Simulation summary

HSE06 + spin-orbit coupling gives free holes in N12 P6 S1 Zn4 (I-43m) a S at carrier concentration 1e+18 cm⁻³ and T = 300 K of 744 uV/K, a S at carrier concentration 1e+19 cm⁻³ and T = 300 K of 546 uV/K, a S at carrier concentration 1e+20 cm⁻³ and T = 300 K of 348 uV/K and a S at carrier concentration 1e+21 cm⁻³ and T = 300 K of 154 uV/K. r2SCAN meta-GGA predicts that HfPdZn11 (C2/m) has a 400–700 nm absorption cross section per volume of a sphere in water in the small-particle limit of 13 μm²/μm³ and a 700–1350 nm absorption cross section per volume of a sphere in water in the small-particle limit of 4.3 μm²/μm³. r2SCAN meta-GGA gives the Ba-Ag-Zn-Al compound Ba<sub>2</sub>Ag<sub>3</sub>Zn<sub>4</sub>Al (P-4m2) an EFG V<sub>zz</sub> (Ba) of -1.02 ×10²¹ V/m², a barium electric field gradient (EFG) asymmetry parameter of 0.26, a Ba NQCC (absolute value) of 5.83 MHz, a highest pure quadrupole resonance frequency of barium of 2.95 MHz, an EFG V<sub>zz</sub> (Al) of -1.09 ×10²¹ V/m² and an aluminum electric field gradient (EFG) asymmetry parameter of 0.00. r2SCAN+D4 gives In1 S3 Si1 (P-31m) ((0001)-plane biaxial strain: -0.5%) an elastic strain energy of 0.568 meV per atom and a mean biaxial stress (tension positive) of -0.833 GPa.